formula  symmetry  system  functional  result  experiment
ferroelectric orthorhombic zirconium oxide  -  Al substitutional on Zr (Al_Zr)  DD-RSH-CAM  (1-/1+) CTL above the VBM 2.07 eV; (1-/1+) CTL below the CBM 4.37 eV  -
SrTa2O6  C2/m  -  HSE  calculated band gap 5.80 eV  SrTa2O6 (phase not stated): band gap = 4.4 eV (powder)